Computed values

Within r²SCAN, La3Ir2Cu2Ge4 [Immm] is found to have a reflectance (450 nm) of 42 %, a reflectance (550 nm) of 45 %, a reflectance (633 nm) of 47 % and a reflectance (650 nm) of 47 %.